SrNi₇Ge₁₂O₃₂ (#8); r²SCAN+U (remark: the magnetic order is undecided); magnetization M: 0.04 μB per atom